Simulation summary

With PBEsol, we obtain for PbSi4GeC4 (Cm) a lowest optical phonon at the zone centre (negative if imaginary) of 84.57 cm⁻¹.